[DFT (r2SCAN)] Cu2S2O7 in C2/c: average net Bader charge per Cu atom = 0.79 e, average net Bader charge per S atom = 3.98 e, average net Bader charge per O atom = -1.36 e